DFT results

## MoV2HfO6 [R3, no. 146]
r2SCAN+U results
single-crystal elastic constant C15: 18.6 GPa

## InBi2O4F [C2/m, no. 12]
DFT (r2SCAN) results
remark: elastically unstable
single-crystal elastic constant C11: 142 GPa
single-crystal elastic constant C12: 61.9 GPa
single-crystal elastic constant C13: 67.8 GPa
single-crystal elastic constant C22: 231 GPa
single-crystal elastic constant C23: 75.5 GPa
single-crystal elastic constant C33: 178 GPa

## TiO(IO3)2 [Cmc21]
r2SCAN+rVV10 results
single-crystal elastic constant C11: 93.9 GPa
single-crystal elastic constant C12: 16.3 GPa
single-crystal elastic constant C13: 15.1 GPa
single-crystal elastic constant C22: 66.3 GPa
single-crystal elastic constant C23: 3.6 GPa
single-crystal elastic constant C33: 154 GPa

## HfCrN2 [I4_1/amd, no. 141]
DFT (r2SCAN) results
single-crystal elastic constant C11: 460 GPa
single-crystal elastic constant C12: 131 GPa
single-crystal elastic constant C13: 102 GPa
single-crystal elastic constant C33: 548 GPa
single-crystal elastic constant C44: 149 GPa
single-crystal elastic constant C66: 129 GPa

## Y3CoBi [P21/m]
r2SCAN+rVV10 results
single-crystal elastic constant C11: 109 GPa
single-crystal elastic constant C12: 48.0 GPa
single-crystal elastic constant C13: 39.6 GPa
single-crystal elastic constant C22: 89.8 GPa
single-crystal elastic constant C23: 47.9 GPa
single-crystal elastic constant C33: 106 GPa

## InZn5Ca2 [Cmcm, no. 63]
DFT (r2SCAN) results
single-crystal elastic constant C44: 14.7 GPa
single-crystal elastic constant C55: 34.9 GPa
single-crystal elastic constant C66: 23.7 GPa

## Zn2Sn2As3P [C2]
r2SCAN+rVV10 and r2SCAN results
single-crystal elastic constant C11: 117 GPa
single-crystal elastic constant C12: 50.9 GPa
single-crystal elastic constant C13: 35.6 GPa
single-crystal elastic constant C22: 100 GPa
single-crystal elastic constant C23: 51.6 GPa
single-crystal elastic constant C33: 116 GPa

## PtFeSb6 [C2/m, no. 12]
r2SCAN+rVV10 results
single-crystal elastic constant C44: 55.7 GPa
single-crystal elastic constant C55: 79.2 GPa
single-crystal elastic constant C66: 55.1 GPa
single-crystal elastic constant C15: -6.1 GPa
single-crystal elastic constant C25: 0.4 GPa
single-crystal elastic constant C35: 7.0 GPa

## NiPt2Se6 [C2/m]
r2SCAN+rVV10 results
single-crystal elastic constant C46: 6.7 GPa

## TlK4I5 [I4/m, no. 87]
r2SCAN+rVV10 results
single-crystal elastic constant C11: 33.2 GPa
single-crystal elastic constant C12: 8.3 GPa
single-crystal elastic constant C13: 3.1 GPa
single-crystal elastic constant C33: 38.4 GPa
single-crystal elastic constant C44: 3.3 GPa
single-crystal elastic constant C66: 8.4 GPa

## Ca3Ga3Ge3O14 [P321]
DFT (r2SCAN) results
single-crystal elastic constant C11: 151 GPa
single-crystal elastic constant C12: 87.6 GPa
single-crystal elastic constant C13: 82.2 GPa
single-crystal elastic constant C33: 217 GPa
single-crystal elastic constant C44: 36.7 GPa
single-crystal elastic constant C14: -6.0 GPa

## Ga2BaTeO6 [C2/c, no. 15]
DFT (r2SCAN) results
single-crystal elastic constant C11: 96.3 GPa
single-crystal elastic constant C12: 44.0 GPa
single-crystal elastic constant C13: 48.0 GPa
single-crystal elastic constant C22: 60.0 GPa
single-crystal elastic constant C23: 34.0 GPa
single-crystal elastic constant C33: 170 GPa

## ScFeGa [Imma]
DFT (r2SCAN) results
single-crystal elastic constant C44: 65.3 GPa
single-crystal elastic constant C55: 66.3 GPa
single-crystal elastic constant C66: 52.5 GPa

## Y2CuAu [Fm-3m]
DFT (r2SCAN) results
single-crystal elastic constant C11: 132 GPa
single-crystal elastic constant C12: 62.8 GPa
single-crystal elastic constant C44: 35.9 GPa

## Zn2IrBa2 [C2/m, no. 12]
DFT (r2SCAN) results
single-crystal elastic constant C11: 50.6 GPa
single-crystal elastic constant C12: 23.5 GPa
single-crystal elastic constant C13: 15.2 GPa
single-crystal elastic constant C22: 54.9 GPa
single-crystal elastic constant C23: 21.6 GPa
single-crystal elastic constant C33: 36.1 GPa

## Ir2CrTa [P4/mmm, no. 123]
DFT (r2SCAN) results
single-crystal elastic constant C11: 391 GPa
single-crystal elastic constant C12: 184 GPa
single-crystal elastic constant C13: 212 GPa
single-crystal elastic constant C33: 465 GPa
single-crystal elastic constant C44: 167 GPa
single-crystal elastic constant C66: 202 GPa

## SbSeBr [Pnma]
r2SCAN+rVV10 results
single-crystal elastic constant C44: 12.7 GPa
single-crystal elastic constant C55: 15.8 GPa
single-crystal elastic constant C66: 5.9 GPa

## ScHfIr6 [P4/mmm]
DFT (r2SCAN) results
single-crystal elastic constant C11: 514 GPa
single-crystal elastic constant C12: 107 GPa
single-crystal elastic constant C13: 223 GPa
single-crystal elastic constant C33: 405 GPa
single-crystal elastic constant C44: 202 GPa
single-crystal elastic constant C66: 91.6 GPa

## IrSrO4 [Pbcm, no. 57]
DFT (r2SCAN) results
single-crystal elastic constant C11: 184 GPa
single-crystal elastic constant C12: 67.7 GPa
single-crystal elastic constant C13: 82.1 GPa
single-crystal elastic constant C22: 297 GPa
single-crystal elastic constant C23: 61.7 GPa
single-crystal elastic constant C33: 320 GPa

## Rh2YB [Cmcm, no. 63]
DFT (r2SCAN) results
remark: elastically unstable
single-crystal elastic constant C11: 241 GPa
single-crystal elastic constant C12: 130 GPa
single-crystal elastic constant C13: 143 GPa
single-crystal elastic constant C22: 222 GPa
single-crystal elastic constant C23: 148 GPa
single-crystal elastic constant C33: 251 GPa

## IrLaO3 [Pnma, no. 62]
DFT (r2SCAN) results
single-crystal elastic constant C11: 269 GPa
single-crystal elastic constant C12: 146 GPa
single-crystal elastic constant C13: 202 GPa
single-crystal elastic constant C22: 343 GPa
single-crystal elastic constant C23: 145 GPa
single-crystal elastic constant C33: 230 GPa

## In2Te5 (diindium pentatelluride) [C2/m, no. 12]
r2SCAN+rVV10 results
single-crystal elastic constant C11: 27.4 GPa
single-crystal elastic constant C12: 10.4 GPa
single-crystal elastic constant C13: 10.9 GPa
single-crystal elastic constant C22: 61.2 GPa
single-crystal elastic constant C23: 15.7 GPa
single-crystal elastic constant C33: 32.2 GPa

## Zr2O9As2 [C2/m, no. 12]
DFT (r2SCAN) results
single-crystal elastic constant C44: 20.3 GPa
single-crystal elastic constant C55: 49.8 GPa
single-crystal elastic constant C66: 28.5 GPa
single-crystal elastic constant C15: -16.4 GPa
single-crystal elastic constant C25: 9.8 GPa
single-crystal elastic constant C35: -31.9 GPa

## CuBaSe2 [P4/nmm, no. 129]
r2SCAN+rVV10 results
single-crystal elastic constant C11: 78.8 GPa
single-crystal elastic constant C12: 57.2 GPa
single-crystal elastic constant C13: 28.4 GPa
single-crystal elastic constant C33: 91.9 GPa
single-crystal elastic constant C44: 17.7 GPa
single-crystal elastic constant C66: 31.6 GPa